DFT results

- SbTi on amorphous Al2O3: DFT-r2SCAN (remark: a learned potential made the glass; this method failed a lab check: effective work function on HfO₂) effective work function 4.21 eV
- Ca3Pt7Zn2 (R-3m): DFT-r2SCAN states at the Fermi level 0.51 per eV per atom
- Mg₂Zn₂S₂SeTe (Pm, #6), 2 + 2 superlattice: PET-OMat-S (machine-learned potential) shear modulus (Hill average) 20.50 GPa, Young's modulus (Hill average) 54.18 GPa, Poisson's ratio (Hill average) 0.321, longitudinal speed of sound in a polycrystal 4.554 km/s, transverse speed of sound in a polycrystal 2.337 km/s, elastic Debye temperature 266.9 K
- Ti₂TaW₂Mo₄ (C2/m, #12): DFT-r2SCAN elastic constant (C44) 56.3 GPa, elastic constant (C55) 113 GPa, elastic constant (C66) 90.1 GPa, elastic constant (C15) -2.4 GPa, elastic constant (C25) 5.4 GPa, elastic constant (C35) -1.3 GPa
- C (Fd-3m), Al on C's site next to interstitial C: DFT-r2SCAN binding energy (positive if they attract) (Al_C(-1) + C_i(+1) → Al_C–C_i(0)) 2.72 eV, binding energy (positive if they attract) (Al_C(-1) + C_i(0) → Al_C–C_i(-1)) 1.44 eV, binding energy (positive if they attract) (Al_C(-1) + C_i(-1) → Al_C–C_i(-2)) 1.64 eV
- Cs2LiCl3 (Cmcm): r2SCAN+rVV10 energy above hull 9 meV/atom, cohesive energy 3.45 eV/atom, density 3.42 g/cm³
- Be2Si2AsP3 (C2), at 300 K: DFT-r2SCAN cubic forces at classical thermal displacements percent of harmonic 14, four phonon percent of heat carrying phonons scattering 5, tunnelling percent of conductivity 0.00
- rhombohedral Ca₃SiO₅: DFT-r2SCAN bulk over shear modulus 2.00, longitudinal sound speed 7.64 km/s, transverse sound speed 4.18 km/s, mean sound speed 4.67 km/s, Debye temperature 582 K, minimum lattice thermal conductivity 1.6 W/(m K)
- BiSb3S6 (P21/m), electrons: HSE06+SOC Seebeck coefficient at 900 K (doping 1e+18 per cm³) -569 μV/K, Seebeck coefficient at 900 K (doping 1e+19 per cm³) -374 μV/K, Seebeck coefficient at 900 K (doping 1e+20 per cm³) -188 μV/K, Seebeck coefficient at 900 K (doping 1e+21 per cm³) -55 μV/K
- tetragonal SrSnO₃, Sr vacancy (V_{Sr}): r2SCAN with HSE06 band edges emission width at 300 K (electron capture at charge -1) 0.63 eV
- VCrGa (C2/m, #12): DFT-r2SCAN electrons per atom (filled shells, V 3d) 3.9, band centre from the Fermi level (filled shells, V 3d) -1.42 eV, electrons per atom (filled shells, Cr 3d) 5.2, band centre from the Fermi level (filled shells, Cr 3d) -1.74 eV, electrons per atom (filled shells, Ga 4s) 1.1, band centre from the Fermi level (filled shells, Ga 4s) -7.35 eV
- In4SnS8 (R3m), electrons: HSE06+SOC highest power factor over relaxation time (300 K) 1.6 ×10¹⁰ W/(m K² s), highest power factor over relaxation time (600 K) 4.3 ×10¹⁰ W/(m K² s), highest power factor over relaxation time (900 K) 7.7 ×10¹⁰ W/(m K² s)
- Ti₂PdPtGe₂ (Pm, #6): DFT-r2SCAN hole mass (at 10° from a) 1.2 m_e, hole mass (along b) 1.2 m_e, hole mass (at 10° from the normal to the ab plane) 1.2 m_e
- TaCl₄ (C2/m, #12), p-type transport: HSE06+SOC (remark: The holes are so heavy that they may hop rather than move in bands, which the calculation assumes) Seebeck coefficient at 900 K (doping 1e+18 per cm³) 776 μV/K, Seebeck coefficient at 900 K (doping 1e+19 per cm³) 578 μV/K, Seebeck coefficient at 900 K (doping 1e+20 per cm³) 378 μV/K, Seebeck coefficient at 900 K (doping 1e+21 per cm³) 170 μV/K
- Zr3Cu2Zn7 (R-3m): DFT-r2SCAN mean Bader charge (Zr) 1.29 e, mean Bader charge (Cu) -0.47 e, mean Bader charge (Zn) -0.42 e
- luzonite Ga3AlAs4 (P-43m), Tm on Ga's site, in the growth that favours it most: r2SCAN with HSE06 band edges formation energy with Fermi level in mid gap 2.15 eV
- Cu3TiO4 (P2/m): DFT-HSE06 electronic permittivity 5.94, refractive index 2.44, birefringence 0.286, reflectance below the gap 0.175, electronic polarisability 13.6 Å³ per formula unit
- Ca₃Pt₂Ge₃ (Cmcm, #63): DFT-r2SCAN mean Bader charge (Ca) 1.39 e, mean Bader charge (Pt) -1.38 e, mean Bader charge (Ge) -0.46 e
- GdReH₉ (P6₃/mmc, #194): DFT-r2SCAN formation energy -0.20 eV per atom
- Ba₂LuO₄ (I4/mmm, #139): DFT-r2SCAN log moment slope with log volume 0.21, hydrostatic bulk modulus 95.8 GPa
- P4̄m2 AlInP₂(001) [zincblende (100)] grown on I4₁/a BaMoO₄(001): r2SCAN+rVV10 work of separation 0.80 J/m², shortest distance across 2.37 Å, interface dipole 1.11 eV
- CaRuF5 (C2/c): r2SCAN shifted to the HSE06 gap refractive index at 589 nm (along b) 1.57, refractive index at 589 nm (nearly perpendicular to the bc plane) 1.59, refractive index at 589 nm (at 5° from c) 1.63
- Zr2RuSi2 (Immm), +0.5% uniaxial strain along [001]: DFT-HSE06 lowest optical phonon at the zone centre (negative if imaginary) 149.2 cm⁻¹
- HgCd₂Se₃ (Cc, #9): r2SCAN+rVV10 and r2SCAN (remark: signs depend on the cell's orientation) piezoelectric stress coefficient (e11) 0.21 C/m², piezoelectric stress coefficient (e12) -0.22 C/m², piezoelectric stress coefficient (e13) 0.01 C/m², piezoelectric stress coefficient (e15) 0.15 C/m², piezoelectric stress coefficient (e24) 0.15 C/m², piezoelectric stress coefficient (e26) -0.20 C/m²